DFT results

With DFT-r2SCAN, we obtain for Na3AgHf2Se6 [C2/m] a density of states effective mass for electrons of 1.0 m_e, a CB effective density of states at room temperature of 2.5e+19 cm⁻³, a CB1–CB2 separation of 0.18 eV, a hole eff. mass of 0.64 m_e, a m_dh* of 0.70 m_e and an effective DOS N_v (T = 300 K) of 1.5e+19 cm⁻³.